## FeCo₃Ni₈ (P3̄1m, trigonal)
r²SCAN+rVV10 results
cell volume V (12 atoms): 126.5 Å³

## BaPbPdF₆ (Aea2, orthorhombic)
r2SCAN results
cell volume V (36 atoms): 619.9 Å³

## KAg₃Au₂ (P6/mmm, hexagonal)
r2SCAN results
cell volume V: 130.3 Å³
number of formula units Z: 1

## Cu2NiSn (Fm-3m)
LDA results
cell volume V: 208.5 Å³
number of atoms in the cell: 16
volume per atom: 13.03 Å³

## TiIr₂ (C2/m, monoclinic)
r2SCAN results
cell volume V (Z = 4): 174.4 Å³

## RbInC₂O₆ (R3̄, rhombohedral)
optB86b-vdW results
cell volume V (hexagonal axes, Z = 3): 423.2 Å³

## Sc₆S₅ (C2/m, monoclinic)
HSE06 results
cell volume V (22 atoms): 405.2 Å³

## TlBi₅B₁₀O₂₄ (Pc, monoclinic)
HSE06+D3 results
cell volume V (Z = 2): 913.6 Å³

## CoNiTe₄ (P3̄m1, trigonal)
PBE results
cell volume V: 138.3 Å³
number of formula units Z: 1
volume per atom: 23.06 Å³

## Ba₂RuAgC (P4/mmm, tetragonal)
SOGGA results
cell volume V: 125.4 Å³
number of atoms in the cell: 5
volume per atom: 25.09 Å³

## CuHfO₃ (P2₁/c, monoclinic)
r²SCAN+U results
cell volume V (Z = 4): 217.8 Å³

## AuGeBi (P3m1, trigonal)
PBEsol results
cell volume V (Z = 1): 69.42 Å³
volume per atom: 23.14 Å³